Calculated properties

With r2SCAN, we obtain for Cs5Rb2Au5 (C2/m) a volume of the unit cell of 1180 Å³ and a number of atoms in the cell of 24.
With PBEsol, we obtain for LiSc2Pt (Fm-3m) a volume of the unit cell of 278.3 Å³ and a number of formula units Z of 4.
Calculations on Na2SnCl4F2 (C2/m) with r2SCAN+D3(BJ)-ATM yield a volume of the unit cell of 374.5 Å³ and a number of atoms in the cell of 18.
Calculations on SrCu2B2O6 (I4/mcm) with WC (remark: not the ground state) yield a volume of the unit cell (44 atoms) of 539.0 Å³.
With PET-OMAD-S+D3(BJ) (machine-learned potential), we obtain for chalcopyrite CuGaSe2 (I-42d) a volume of the unit cell (Z = 4) of 332.4 Å³.
With LDA, we obtain for Y5AlN6 (P-6m2) a volume of the unit cell of 187.0 Å³, a number of formula units Z of 1 and a volume per atom of 15.58 Å³.
Calculations on Na2OsO4 (P-62m) with r2SCAN+rVV10 yield a volume of the unit cell of 242.1 Å³ and a number of formula units Z of 3.
Calculations on GeSiO4 (C2) with rigid-ion Morse (force field) yield a volume of the unit cell of 423.4 Å³, a number of formula units Z of 4 and a volume per atom of 17.64 Å³.
With rev-vdW-DF2, we obtain for TaMoS3Te (P3m1) a volume of the unit cell of 123.4 Å³ and a number of atoms in the cell of 6.
Calculations on Ti2N2S (Cmc21) with PBEsol yield a volume of the unit cell of 353.0 Å³ and a number of atoms in the cell of 20.
With r2SCAN, we obtain for Nb2MoAl (Ama2) a volume of the unit cell (Z = 4) of 265.7 Å³.
Calculations on BaPbF2Br2 (P4mm) with PET-MAD-S 1.6 (machine-learned potential) yield a volume of the unit cell (Z = 1) of 142.9 Å³.